DFT results

According to r2SCAN, InMn₂Ti₃ (P4/mmm, tetragonal) has a volume of 15.0 Å³/atom. At the r2SCAN level, Fe₅LuP₃ (Pnma, orthorhombic) shows a volume of 13.0 Å³/atom. According to PET-OMAD-S+D3(BJ) (machine-learned potential), AlZnSbTe (R3m, rhombohedral) has a volume of 27.6 Å³/atom. At the r2SCAN level, CuAg3Zn4 (P4/mmm) shows a volume of 14.7 Å³/atom. At the HSE06 level, TiHgK₂Se₄ (I-42m, tetragonal) shows a volume of 28.1 Å³/atom. According to r2SCAN+rVV10, AgMn2SnSe4 (I-42m) has a volume of 26.9 Å³/atom. At the r2SCAN level, Zn₃Cd₄S₆Se (R3m, rhombohedral) (at 3 GPa) shows a volume of 22.3 Å³/atom. According to r2SCANh, In₁₆PdZn₇O₃₂ (P-43m, cubic) has a volume of 12.7 Å³/atom.